Simulation summary

* Ge$_2$PdY$_2$(100) surface (space group P4/mbm), 6.8 Å slab: r2SCAN+SOC surface energy 1.30 J/m²
* Ga$_2$S$_4$Sb(100) surface (space group I4/m), 3.6 Å slab: rMS-RPBEl (remark: doubtful: it includes the strain energy of another functional's geometry) surface energy 0.27 J/m²
* MnV$_{10}$(010) surface (space group C2/m), MnV10-terminated, with MnV10 beneath: r²SCAN surface energy 2.49 J/m²
* AuCaScTe$_3$(110) surface (space group P2$_1$/m), 10.9 Å slab: HSE06 (remark: doubtful: it includes the strain energy of another functional's geometry) surface energy 0.41 J/m²
* BeMo(130) surface (space group Cmcm): r²SCAN surface energy 3.47 J/m²
* CePtAl4Ge2 (space group R-3m), (10-14) surface, ending in Al over Al and Ge: r²SCAN surface energy 0.97 J/m²
* As$_3$Ga$_5$PSb(11$\bar{2}$0) surface (space group R3m), 4.0 Å slab: PBEsol surface energy 0.52 J/m²
* MgO$_3$Zr(20$\bar{2}$5) surface (space group R$\bar{3}$): r²SCAN surface energy 1.30 J/m²
* ordered RbBr$_{0.5}$Cl$_{2.5}$(11$\bar{2}$6) surface (space group R$\bar{3}$m): r2SCAN+rVV10 surface energy 0.23 J/m²
* sulvanite-type Cu$_3$Te$_4$V(311) surface: r2SCAN+rVV10 (remark: may be polar) surface energy 0.69 J/m²
* Li$_2$Na$_4$O(0001) surface (space group P$\bar{3}$m1): r²SCAN (remark: perhaps lowered by a distortion) surface energy 0.24 J/m²
* CoHMnO$_4$(100) surface (space group Pm): r2SCAN+rVV10 (remark: may be polar) surface energy 1.60 J/m²